Simulation summary

| crystal | space group | functional | result |
|---|---|---|---|
| Au$_3$InAg$_{12}$ | #229 | PET-OMat-S (machine-learned potential) | cell volume V 579.5 Å³; number of formula units Z 2 |
| Rb$_3$CsP$_2$Br$_{10}$ | #25 | DFT-r2SCAN | unit-cell volume 587.7 Å³; number of atoms in the cell 16; volume per atom 36.73 Å³ |
| Mg$_{35}$BiO$_{36}$ | #139 | DFT-r2SCAN | volume of the conventional unit cell 1384 Å³; number of formula units Z 2; volume per atom 9.610 Å³ |
| GeSb$_2$S$_4$ | #160 | vdW-DF-C09 | cell volume (hexagonal axes) 480.1 Å³; number of atoms in the cell 21 |
| CuRuLaB$_2$ | #119 | DFT (LDA) | unit cell volume (Z = 2) 139.3 Å³; volume per atom 13.93 Å³ |
| Nb$_2$H | #12 | PET-OMAD-S (machine-learned potential) | conventional cell volume 75.06 Å³; number of formula units Z 2 |
| SnPb2GeSe8 | P2/m | r²SCAN+rVV10 | unit cell volume 326.1 Å³; number of formula units Z 1 |
| rock-salt CaO | Fm-3m | DFT-PBE | unit-cell volume (Z = 4) 112.8 Å³ |
| half-Heusler BiPtLu | - | DFT (LDA) | unit cell volume 276.4 Å³; number of formula units Z 4 |
| Bi$_2$Cd | #58 | r²SCAN+rVV10 | unit cell volume (Z = 2) 182.9 Å³; volume per atom 30.49 Å³ |
| HCoS$_2$ | #63 | DFT-PBEsol | unit-cell volume 214.7 Å³; number of atoms in the cell 16 |
| hexagonal MnLaSr₂GeF₅ | P6₃mc | r²SCAN+U | cell volume (Z = 2) 370.6 Å³ |
| In4AsSb3 | P-43m | PET-OMat-S (machine-learned potential) | cell volume V 278.0 Å³; number of formula units Z 1 |
| Ge$_2$ZrTiO$_8$ | #3 | DFT-PBE | unit cell volume 144.3 Å³; number of formula units Z 1; volume per atom 12.02 Å³ |
| MnNaAs$_2$O$_7$ | #5 | r²SCAN+U | unit cell volume 268.0 Å³; number of atoms in the cell 22; volume per atom 12.18 Å³ |
| SnPb$_2$CaTe$_4$ | #123 | MACE-MPA-0 (machine-learned potential) | conventional cell volume 274.0 Å³; number of formula units Z 1 |